r2SCAN run on Ba2TeO5 (C2) finished: elastic constant (C11) = 71.7 GPa, elastic constant (C12) = 30.0 GPa, elastic constant (C13) = 24.5 GPa, elastic constant (C22) = 55.3 GPa, elastic constant (C23) = 45.6 GPa, elastic constant (C33) = 54.0 GPa
r²SCAN+rVV10 run on orthorhombic NH4BF4 finished: distance to the next valence band = 0.00 eV
r2SCAN run on scandium zirconium titanium phosphide (ScZrTi2P2) (I4mm) finished: elastic constant (C11) = 217 GPa, elastic constant (C12) = 118 GPa, elastic constant (C13) = 75.4 GPa, elastic constant (C33) = 287 GPa, elastic constant (C44) = 97.0 GPa, elastic constant (C66) = 125 GPa
r²SCAN+rVV10 shifted to the HSE06 gap run on cesium lithium thorium sulfide (Cs3LiTh2S6) (C2/m) finished: onset of direct absorption at 1 per μm = 3.79 eV, calculated onset above band gap = 0.20 eV, onset of direct absorption at 10 per μm = 4.01 eV, direct absorption at 589 nm = 0.00 per μm, efficiency of an ideal solar cell 0.5 μm thick by direct absorption = 0.4 %